Tl6PbBr8 (R-3)
functional: AMSET (on r2SCAN's bands)
electron mobility (μe) in the PD: 1.7 cm²/(V s)
photodiode hole mobility μh: 1.7 cm²/(V s)